DFT results

With DFT-r2SCAN, we obtain for the Au-Co-Sn compound Au3CoSn3 (space group R-3, #148) a conventional cell volume (hexagonal axes, Z = 6) of 854.2 Å³ and a volume per atom of 20.34 Å³.
With DFT-r2SCAN, we obtain for Cd2Hg2S3Se (space group Cm, #8) a conventional cell volume of 426.7 Å³ and a number of formula units Z of 2.
Calculations on the V-Pd-Cu compound V4Pd5Cu (space group P4/m, #83) with DFT-r2SCAN yield a conventional cell volume of 143.2 Å³, a number of atoms in the cell of 10 and a volume per atom of 14.32 Å³.
With DFT-PBEsol, we obtain for L12-ordered Fe3Pt a conventional cell volume (4 atoms) of 49.56 Å³.
Calculations on Cd2SSe (space group Pmn2_1, #31) with DFT-PBEsol yield a conventional cell volume of 211.7 Å³ and a number of formula units Z of 2.
Calculations on Sb2Sn4Te (space group R-3m, #166) with DFT-r2SCAN yield a conventional cell volume (hexagonal axes, 21 atoms) of 639.4 Å³.
With DFT-PBEsol, we obtain for B4C2Cu3RhY2 (space group C222, #21) a conventional cell volume of 274.3 Å³ and a number of formula units Z of 2.
Calculations on S4Se3TeTi4 (space group P3m1, #156) with DFT (LDA) yield a conventional cell volume of 230.4 Å³ and a number of formula units Z of 1.
With DFT-r2SCAN, we obtain for Ta4GaSi (space group I422) a conventional cell volume (12 atoms) of 196.6 Å³.
With SOGGA, we obtain for lanthanum gold zinc silicide (La2AuZnSi2) (space group P-6m2, #187) a conventional cell volume (Z = 1) of 132.5 Å³ and a volume per atom of 22.08 Å³.
Calculations on the Mg-Ga-Al compound Mg6GaAl (space group Amm2, #38) with OFR2 yield a conventional cell volume of 321.0 Å³ and a number of formula units Z of 2.
With DFT-PBEsol, we obtain for HfTi3C3N (space group R3m) a conventional cell volume (hexagonal axes, Z = 3) of 248.3 Å³ and a volume per atom of 10.35 Å³.
Calculations on the Sr-Pd-Ag compound SrPd4Ag (space group F-43m, #216) with DFT-r2SCAN yield a conventional cell volume of 442.4 Å³ and a number of formula units Z of 4.
Calculations on cesium potassium zirconium fluoride (Cs2KZrF6) (space group R-3, #148) with DFT-r2SCAN yield a conventional cell volume (hexagonal axes, Z = 3) of 608.7 Å³.
Calculations on Sc2Al3InN6 (space group C2/m) with DFT-PBEsol yield a conventional cell volume of 245.1 Å³ and a number of atoms in the cell of 24.
With PET-OMat-S (machine-learned potential), we obtain for barium manganese tin oxide (BaMn2SnO6) (space group P4/mmm, #123) a conventional cell volume (10 atoms) of 121.1 Å³.